First-principles data

At the r²SCAN+rVV10 level, CsCd4As2I3 in C2 shows a net moment of 0.00 μB/formula unit.
At the r²SCAN+rVV10 level, PbHfCl6 in Amm2 shows a net moment of 0.00 μB/formula unit.
According to SOGGA, PdNi3 in R-3m has a net moment per formula unit of 2.18 μB.
According to HSE, BaMnOsO6 in P-31c (remark: another spin order may be lower) has a magnetic moment per formula unit of 3.00 μB.
At the GGA-PBEsol level, RuCuC5N6O in I4mm (remark: another spin order may be lower) shows a magnetic moment per formula unit of 1.00 μB.
At the r²SCAN+rVV10 level, Mg26BeO27 in Fm-3m shows a magnetic moment of 0.00 μB per formula unit.
At the r²SCAN level, Zr5Co19P12 in P-62m shows a total moment μ_tot of 12.11 μB per formula unit.
At the r²SCAN level, Ta5C3 in R-3m shows a magnetic moment of 0.00 μB/formula unit.
According to r²SCAN+rVV10, iridium(III) fluoride in R-3c has a net magnetic moment of 0.00 μB/formula unit.
According to r²SCAN, NaReSiO6 in P-1 has a total spin moment of 0.00 μB per formula unit.
At the HSE06+D3 level, magnesium chloride hydroxide in P63mc shows a total spin moment of 0.00 μB/formula unit.
At the LDA level, FeRuPt in I4mm (remark: not the ground state) shows a magnetic moment of 1.54 μB per formula unit.
According to r²SCAN+rVV10, Ba3TiS5 in P63/mcm has a total spin moment of 0.12 μB per formula unit.
According to r²SCAN+rVV10, Sc10Ga3Te3 in P-62m has a net moment per formula unit of 0.00 μB.
According to r²SCAN, YHf4N5 in I4/m has a magnetic moment of 0.00 μB per formula unit.
At the r²SCAN+U level, FeCrO2(OH)2 in Cc shows a total spin moment of 0.00 μB per formula unit.